MgMoRh2 (P4/mmm) was studied in PET-OMat-S (machine-learned potential), where its lowest optical phonon frequency at Γ (imaginary shown as negative) equals 131.7 cm-1.